DFT results

ordered Mg0.6Zn0.4O (R-3m, #166) by r²SCAN+D3(BJ) -> cell volume (hexagonal axes) 280.2 Å³, number of atoms in the cell 30
S2TeZn3 (Imm2, #44) by HSE06 hybrid DFT -> cell volume 272.2 Å³, number of atoms in the cell 12, volume per atom 22.68 Å³
Ba5In5O12 (P-1) by r2SCAN meta-GGA -> cell volume (Z = 1) 373.8 Å³
ordered CuAl0.5Ga0.5O2 (R-3m, #166) by r2SCAN meta-GGA -> cell volume (hexagonal axes, 24 atoms) 249.4 Å³
Cr3Mo2W6 (C2/m, #12) by PET-OMat-S (machine-learned potential) -> cell volume 329.8 Å³, number of formula units Z 2
Ta2PtPd (Amm2) by HSE06 hybrid DFT -> cell volume 131.3 Å³, number of atoms in the cell 8
Sc2AgGa (Fm-3m) by rMS-RPBEl -> cell volume 316.7 Å³, number of atoms in the cell 16
C20H10N2 (P-1, #2) by rVV10 -> cell volume 635.9 Å³, number of atoms in the cell 64
CaSr (P4/mmm, #123) by DFT (PBEsol) -> cell volume 92.08 Å³, number of formula units Z 1
ordered Cd0.8Mg0.2Se0.8Te0.2 (Imm2, #44) by PET-OMat-S (machine-learned potential) -> cell volume (20 atoms) 612.5 Å³, volume per atom 30.62 Å³
Ge2ZrTiO8 (C222) by PBEsol+U -> cell volume 282.4 Å³, number of formula units Z 2
Au4Mg2Pd3 (C2/m, #12) by r2SCAN meta-GGA -> cell volume 294.5 Å³, number of formula units Z 2
ordered InP0.5Sb0.5 (P4/mmm, #123) by PET-OMat-S (machine-learned potential) -> cell volume 101.6 Å³, number of atoms in the cell 4
AlB4Cd (P6/mmm, #191) by DFT (PBEsol) -> cell volume (6 atoms) 57.86 Å³, volume per atom 9.644 Å³
ordered In0.25Ga0.75Se0.75S0.25 (P3m1, #156) by PBE+D3(BJ) -> cell volume (8 atoms) 197.2 Å³
L10 AgAu (P4/mmm) by r²SCAN+rVV10 -> cell volume (2 atoms) 34.23 Å³, volume per atom 17.12 Å³